Computed values

r²SCAN+rVV10 run on AgTe₃I (Pmna) finished: energy above the convex hull = 2 meV atom⁻¹, cohesion energy = 2.54 eV atom⁻¹, D_calc = 6.01 g/cm^3, formation energy E_f calculated with spin–orbit coupling (SOC) = -0.109 eV atom⁻¹